First-principles data

At the r2SCAN+rVV10 level, La$_{2}$YSnN in No. 123 shows an unscreened plasma frequency of 4.06 eV, an rms electron group velocity at E$_{F}$ of 4.85 ×10⁵ m/s, a λ × ρ$_{0}$ of 14.6 ×10⁻¹⁶ Ω m², a lowest free-carrier plasma energy of 4.00 eV, an ω$_{p}$,max of 4.19 eV and a product of resistivity and electron mean free path along the most favourable axis of 13.6 ×10⁻¹⁶ Ω m².
According to r²SCAN, Sc$_{4}$Fe$_{2}$Ga$_{5}$ in No. 10 has an unscreened plasma frequency of 3.08 eV, an rms electron group velocity at E$_{F}$ of 3.18 ×10⁵ m/s, a λ × ρ$_{0}$ of 18.5 ×10⁻¹⁶ Ω m², a lowest free-carrier plasma energy of 2.31 eV, an ω$_{p}$,max of 4.03 eV and a product of resistivity and electron mean free path along the most favourable axis of 12.1 ×10⁻¹⁶ Ω m².
According to r²SCAN, scandium monoxide (ScO) in No. 194 has an unscreened plasma frequency of 4.36 eV, an rms electron group velocity at E$_{F}$ of 5.32 ×10⁵ m/s, a λ × ρ$_{0}$ of 14.1 ×10⁻¹⁶ Ω m², a lowest free-carrier plasma energy of 2.99 eV, an ω$_{p}$,max of 6.25 eV and a product of resistivity and electron mean free path along the most favourable axis of 6.89 ×10⁻¹⁶ Ω m².
At the r²SCAN level, HfZr5Zn6 in Cmmm shows an unscreened plasma frequency of 1.95 eV, an rms electron group velocity at E$_{F}$ of 4.11 ×10⁵ m/s, a λ × ρ$_{0}$ of 55.3 ×10⁻¹⁶ Ω m², a lowest free-carrier plasma energy of 1.93 eV, an ω$_{p}$,max of 1.97 eV and a product of resistivity and electron mean free path along the most favourable axis of 53.7 ×10⁻¹⁶ Ω m².
At the r²SCAN level, Sr$_{2}$PtAuIn$_{4}$ in No. 38 shows an unscreened plasma frequency of 4.36 eV, an rms electron group velocity at E$_{F}$ of 6.86 ×10⁵ m/s, a λ × ρ$_{0}$ of 19.0 ×10⁻¹⁶ Ω m², a lowest free-carrier plasma energy of 3.74 eV, an ω$_{p}$,max of 4.72 eV and a product of resistivity and electron mean free path along the most favourable axis of 17.3 ×10⁻¹⁶ Ω m².
At the r²SCAN level, LaMg3Pt2 in Immm shows an unscreened plasma frequency of 3.58 eV, an rms electron group velocity at E$_{F}$ of 5.13 ×10⁵ m/s, a λ × ρ$_{0}$ of 21.5 ×10⁻¹⁶ Ω m², a lowest free-carrier plasma energy of 2.64 eV, an ω$_{p}$,max of 4.38 eV and a product of resistivity and electron mean free path along the most favourable axis of 14.3 ×10⁻¹⁶ Ω m².
According to r²SCAN, Ta$_{5}$W$_{4}$Cu in No. 123 has an unscreened plasma frequency of 5.00 eV, an rms electron group velocity at E$_{F}$ of 4.24 ×10⁵ m/s, a λ × ρ$_{0}$ of 9.45 ×10⁻¹⁶ Ω m², a lowest free-carrier plasma energy of 3.77 eV, an ω$_{p}$,max of 5.51 eV and a product of resistivity and electron mean free path along the most favourable axis of 7.64 ×10⁻¹⁶ Ω m².
According to r²SCAN, Zr6CN3 in R3 has an unscreened plasma frequency of 2.55 eV, an rms electron group velocity at E$_{F}$ of 2.43 ×10⁵ m/s, a λ × ρ$_{0}$ of 20.3 ×10⁻¹⁶ Ω m², a lowest free-carrier plasma energy of 2.52 eV, an ω$_{p}$,max of 2.56 eV and a product of resistivity and electron mean free path along the most favourable axis of 20.1 ×10⁻¹⁶ Ω m².
At the r²SCAN level, Ca$_{7}$Au$_{3}$ in No. 61 shows an unscreened plasma frequency of 1.67 eV, an rms electron group velocity at E$_{F}$ of 2.34 ×10⁵ m/s, a λ × ρ$_{0}$ of 44.6 ×10⁻¹⁶ Ω m², a lowest free-carrier plasma energy of 1.42 eV, an ω$_{p}$,max of 1.91 eV and a product of resistivity and electron mean free path along the most favourable axis of 35.3 ×10⁻¹⁶ Ω m².
At the r²SCAN level, Ge1 Pd2 Tm1 in Pnma shows an unscreened plasma frequency of 2.45 eV, an rms electron group velocity at E$_{F}$ of 3.84 ×10⁵ m/s, a λ × ρ$_{0}$ of 33.6 ×10⁻¹⁶ Ω m², a lowest free-carrier plasma energy of 2.11 eV, an ω$_{p}$,max of 2.98 eV and a product of resistivity and electron mean free path along the most favourable axis of 23.4 ×10⁻¹⁶ Ω m².
At the r²SCAN level, Zr3Pt12Ga in P4/mmm shows an unscreened plasma frequency of 2.41 eV, an rms electron group velocity at E$_{F}$ of 3.51 ×10⁵ m/s, a λ × ρ$_{0}$ of 33.6 ×10⁻¹⁶ Ω m², a lowest free-carrier plasma energy of 2.12 eV, an ω$_{p}$,max of 2.55 eV and a product of resistivity and electron mean free path along the most favourable axis of 30.8 ×10⁻¹⁶ Ω m².
According to r²SCAN, La$_{3}$PtCu$_{3}$ in No. 44 has an unscreened plasma frequency of 3.32 eV, an rms electron group velocity at E$_{F}$ of 3.50 ×10⁵ m/s, a λ × ρ$_{0}$ of 16.6 ×10⁻¹⁶ Ω m², a lowest free-carrier plasma energy of 3.03 eV, an ω$_{p}$,max of 3.67 eV and a product of resistivity and electron mean free path along the most favourable axis of 14.3 ×10⁻¹⁶ Ω m².
According to r²SCAN, Rh$_{2}$ZrAl in No. 139 has an unscreened plasma frequency of 4.62 eV, an rms electron group velocity at E$_{F}$ of 6.63 ×10⁵ m/s, a λ × ρ$_{0}$ of 15.6 ×10⁻¹⁶ Ω m², a lowest free-carrier plasma energy of 1.84 eV, an ω$_{p}$,max of 7.57 eV and a product of resistivity and electron mean free path along the most favourable axis of 6.00 ×10⁻¹⁶ Ω m².
According to r²SCAN, Ba$_{3}$Au in No. 123 has an unscreened plasma frequency of 2.75 eV, an rms electron group velocity at E$_{F}$ of 4.37 ×10⁵ m/s, a λ × ρ$_{0}$ of 29.5 ×10⁻¹⁶ Ω m², a lowest free-carrier plasma energy of 2.44 eV, an ω$_{p}$,max of 2.88 eV and a product of resistivity and electron mean free path along the most favourable axis of 26.4 ×10⁻¹⁶ Ω m².
According to r²SCAN, Ca$_{2}$Pt$_{4}$ZnAl$_{3}$ in No. 115 has an unscreened plasma frequency of 4.07 eV, an rms electron group velocity at E$_{F}$ of 5.69 ×10⁵ m/s, a λ × ρ$_{0}$ of 17.7 ×10⁻¹⁶ Ω m², a lowest free-carrier plasma energy of 3.74 eV, an ω$_{p}$,max of 4.22 eV and a product of resistivity and electron mean free path along the most favourable axis of 15.6 ×10⁻¹⁶ Ω m².
At the r²SCAN level, ScCo$_{4}$Sn$_{4}$Ge$_{2}$ in No. 121 shows an unscreened plasma frequency of 3.06 eV, an rms electron group velocity at E$_{F}$ of 3.71 ×10⁵ m/s, a λ × ρ$_{0}$ of 20.4 ×10⁻¹⁶ Ω m², a lowest free-carrier plasma energy of 2.67 eV, an ω$_{p}$,max of 3.25 eV and a product of resistivity and electron mean free path along the most favourable axis of 18.5 ×10⁻¹⁶ Ω m².
At the r²SCAN level, Sr$_{3}$Rh$_{3}$Zn in No. 63 shows an unscreened plasma frequency of 2.43 eV, an rms electron group velocity at E$_{F}$ of 3.58 ×10⁵ m/s, a λ × ρ$_{0}$ of 33.1 ×10⁻¹⁶ Ω m², a lowest free-carrier plasma energy of 1.71 eV, an ω$_{p}$,max of 2.89 eV and a product of resistivity and electron mean free path along the most favourable axis of 22.5 ×10⁻¹⁶ Ω m².
According to r²SCAN, YIr4Ga6 in P-6m2 has an unscreened plasma frequency of 4.26 eV, an rms electron group velocity at E$_{F}$ of 5.18 ×10⁵ m/s, a λ × ρ$_{0}$ of 15.5 ×10⁻¹⁶ Ω m², a lowest free-carrier plasma energy of 3.07 eV, an ω$_{p}$,max of 5.96 eV and a product of resistivity and electron mean free path along the most favourable axis of 8.62 ×10⁻¹⁶ Ω m².
At the r²SCAN level, Sc$_{4}$SbS$_{2}$ in No. 63 shows an unscreened plasma frequency of 2.13 eV, an rms electron group velocity at E$_{F}$ of 3.18 ×10⁵ m/s, a λ × ρ$_{0}$ of 35.9 ×10⁻¹⁶ Ω m², a lowest free-carrier plasma energy of 1.78 eV, an ω$_{p}$,max of 2.44 eV and a product of resistivity and electron mean free path along the most favourable axis of 27.3 ×10⁻¹⁶ Ω m².
At the r²SCAN level, CaLaAgAl in No. 216 shows an unscreened plasma frequency of 4.04 eV, an rms electron group velocity at E$_{F}$ of 4.80 ×10⁵ m/s and a λ × ρ$_{0}$ of 15.6 ×10⁻¹⁶ Ω m².
At the r²SCAN level, LaPd$_{4}$CuSb$_{2}$ in No. 166 shows an unscreened plasma frequency of 4.16 eV, an rms electron group velocity at E$_{F}$ of 5.22 ×10⁵ m/s, a λ × ρ$_{0}$ of 15.8 ×10⁻¹⁶ Ω m², a lowest free-carrier plasma energy of 1.91 eV, an ω$_{p}$,max of 4.91 eV and a product of resistivity and electron mean free path along the most favourable axis of 11.6 ×10⁻¹⁶ Ω m².
According to r²SCAN, Ca2BiIrO6 in P21/c has an unscreened plasma frequency of 1.54 eV, an rms electron group velocity at E$_{F}$ of 2.00 ×10⁵ m/s, a λ × ρ$_{0}$ of 44.2 ×10⁻¹⁶ Ω m², a lowest free-carrier plasma energy of 1.38 eV, an ω$_{p}$,max of 1.73 eV and a product of resistivity and electron mean free path along the most favourable axis of 35.8 ×10⁻¹⁶ Ω m².
According to r²SCAN, VMoPt$_{6}$ in No. 12 has an unscreened plasma frequency of 3.02 eV, an rms electron group velocity at E$_{F}$ of 3.18 ×10⁵ m/s, a λ × ρ$_{0}$ of 19.1 ×10⁻¹⁶ Ω m², a lowest free-carrier plasma energy of 2.86 eV, an ω$_{p}$,max of 3.22 eV and a product of resistivity and electron mean free path along the most favourable axis of 17.1 ×10⁻¹⁶ Ω m².
According to r2SCAN+rVV10, Tl2CeU2S6 in C2/m has an unscreened plasma frequency of 0.56 eV, an rms electron group velocity at E$_{F}$ of 1.22 ×10⁵ m/s, a λ × ρ$_{0}$ of 210 ×10⁻¹⁶ Ω m², a lowest free-carrier plasma energy of 0.22 eV, an ω$_{p}$,max of 0.88 eV and a product of resistivity and electron mean free path along the most favourable axis of 92.2 ×10⁻¹⁶ Ω m².
According to r²SCAN, LaPtSi$_{3}$ in No. 107 has an unscreened plasma frequency of 4.51 eV, an rms electron group velocity at E$_{F}$ of 7.47 ×10⁵ m/s, a λ × ρ$_{0}$ of 19.6 ×10⁻¹⁶ Ω m², a lowest free-carrier plasma energy of 2.75 eV, an ω$_{p}$,max of 5.17 eV and a product of resistivity and electron mean free path along the most favourable axis of 15.5 ×10⁻¹⁶ Ω m².
At the r²SCAN level, Y8RuCu2 in C2/m shows an unscreened plasma frequency of 1.89 eV, an rms electron group velocity at E$_{F}$ of 2.37 ×10⁵ m/s, a λ × ρ$_{0}$ of 34.3 ×10⁻¹⁶ Ω m², a lowest free-carrier plasma energy of 1.61 eV, an ω$_{p}$,max of 2.26 eV and a product of resistivity and electron mean free path along the most favourable axis of 24.1 ×10⁻¹⁶ Ω m².
According to r²SCAN, Hf$_{6}$BBi$_{2}$ in No. 189 has an unscreened plasma frequency of 2.11 eV, an rms electron group velocity at E$_{F}$ of 3.46 ×10⁵ m/s, a λ × ρ$_{0}$ of 40.0 ×10⁻¹⁶ Ω m², a lowest free-carrier plasma energy of 1.07 eV, an ω$_{p}$,max of 3.33 eV and a product of resistivity and electron mean free path along the most favourable axis of 16.2 ×10⁻¹⁶ Ω m².
According to r2SCAN+rVV10, La8Bi4AsTe3 in R-3m has an unscreened plasma frequency of 3.36 eV, an rms electron group velocity at E$_{F}$ of 6.07 ×10⁵ m/s, a λ × ρ$_{0}$ of 27.0 ×10⁻¹⁶ Ω m², a lowest free-carrier plasma energy of 3.33 eV, an ω$_{p}$,max of 3.44 eV and a product of resistivity and electron mean free path along the most favourable axis of 26.2 ×10⁻¹⁶ Ω m².
At the r²SCAN level, LaOsGeSi in No. 11 shows an unscreened plasma frequency of 3.28 eV, an rms electron group velocity at E$_{F}$ of 4.67 ×10⁵ m/s, a λ × ρ$_{0}$ of 23.4 ×10⁻¹⁶ Ω m², a lowest free-carrier plasma energy of 2.67 eV, an ω$_{p}$,max of 3.75 eV and a product of resistivity and electron mean free path along the most favourable axis of 19.8 ×10⁻¹⁶ Ω m².
According to r²SCAN, TmAuGe in P63mc has an unscreened plasma frequency of 1.20 eV, an rms electron group velocity at E$_{F}$ of 3.22 ×10⁵ m/s, a λ × ρ$_{0}$ of 151 ×10⁻¹⁶ Ω m², a lowest free-carrier plasma energy of 0.86 eV, an ω$_{p}$,max of 1.34 eV and a product of resistivity and electron mean free path along the most favourable axis of 126 ×10⁻¹⁶ Ω m².
At the r²SCAN level, Ca2Pt4Ge3Si in P-4m2 shows an unscreened plasma frequency of 4.88 eV, an rms electron group velocity at E$_{F}$ of 6.49 ×10⁵ m/s, a λ × ρ$_{0}$ of 13.7 ×10⁻¹⁶ Ω m², a lowest free-carrier plasma energy of 1.95 eV, an ω$_{p}$,max of 5.81 eV and a product of resistivity and electron mean free path along the most favourable axis of 9.59 ×10⁻¹⁶ Ω m².
At the r²SCAN level, Ti2FeCo in P4/mmm shows an unscreened plasma frequency of 4.80 eV, an rms electron group velocity at E$_{F}$ of 5.18 ×10⁵ m/s, a λ × ρ$_{0}$ of 11.4 ×10⁻¹⁶ Ω m², a lowest free-carrier plasma energy of 4.76 eV, an ω$_{p}$,max of 4.82 eV and a product of resistivity and electron mean free path along the most favourable axis of 11.1 ×10⁻¹⁶ Ω m².